DFT results

rhombohedral Ta2CoIr3 (R-3m, rhombohedral) by r²SCAN (remark: doubtful: the cells may be in different spin or electronic states, so their differences needn't come from the stated change) → cell volume V (hexagonal axes, Z = 3) 269.0 Å³